First-principles data

We ran r²SCAN on Ti3C2N [P-3m1] (on the lattice of Zr3C2N) and found that its resistivity times mean free path, ρλ (along c) is 27.85 10⁻¹⁶ Ω m².
We ran r²SCAN on Mg2Cu3Sb [P-3m1] and found that its resistivity times mean free path, ρλ (along c) is 10.09 10⁻¹⁶ Ω m².
We ran GGA-PBEsol on tetragonal ZrMo [P4/nmm] and found that its resistivity times mean free path, ρλ (along c) is 12.69 10⁻¹⁶ Ω m².
When trigonal CoNi2Al3 [P-3m1] is calculated with r²SCAN+rVV10, the resistivity times mean free path, ρλ (along c) is 7.871 10⁻¹⁶ Ω m².
When hexagonal SrZn2Ag3 [P6/mmm] is calculated with GGA-PBEsol, the resistivity times mean free path, ρλ (along c) is 8.722 10⁻¹⁶ Ω m².
We ran GGA-PBEsol on tetragonal CoIn2 [I4/mcm] and found that its resistivity times mean free path, ρλ (along c) is 17.75 10⁻¹⁶ Ω m², its Poisson's ratio (Hill average) is 0.159, its longitudinal speed of sound in a polycrystal is 3.632 km/s, its transverse speed of sound in a polycrystal is 2.314 km/s and its elastic Debye temperature is 287.6 K.
When tetragonal TaAuAg [P4/nmm] is calculated with GGA-PBEsol, the resistivity times mean free path, ρλ (along c) is 27.78 10⁻¹⁶ Ω m².
When trigonal MgYCu2Ga2 [P-3m1] (on the lattice of MgYIr2Ga2) is calculated with GGA-PBEsol, the resistivity times mean free path, ρλ (along c) is 8.890 10⁻¹⁶ Ω m².